Calculated properties

compound; space group; system; method; result
intermetallic Ca2MgAu6; P-3m1, No. 164; -; r2SCAN; "unscreened Drude ħω_p 5.03 eV; minimum Drude plasma frequency over polarization directions 3.71 eV; localized surface plasmon resonance quality factor −ε_1/ε_2 at 633 nm 1.1; solar absorptivity of the opaque material 27 %; visible light transmission (VLT) through a 10 nm film 37 %; hyperbolic bandwidth 0.00 eV"
Sc8AsP5Se2; Immm, No. 71; on the lattice of Sc8AsP5S2; HSE06; DOS near E_F (about ±0.4 eV) 0.197 states/eV per atom
Cu2GeTe2S; Imm2, No. 44; -; r2SCAN; "wavelength of the dip in R(λ) 550 nm; reflectivity at the dip wavelength 25 %"
rubidium sodium gold hydride (RbNaAuH3); P63/mmc, No. 194; -; r2SCAN; formation energy from the elements -0.23 eV per atom